| compound | space group | functional | electron m* (∥ b) [m_e] |
|---|---|---|---|
| RbPaOCl4 | C2/m | r²SCAN+rVV10 | 14 |